Fe3 Ni1 V2 Zn6 (I4mm) by SevenNet-l3i5 (machine-learned potential) → volume of the unit cell 310.0 Å³, number of atoms in the cell 24, volume per atom 12.92 Å³
Hf1 O4 Sn1 (R3̄m) by PET-OMAD-S (machine-learned potential) → volume of the unit cell (hexagonal axes) 194.1 Å³, number of formula units Z 3, volume per atom 10.78 Å³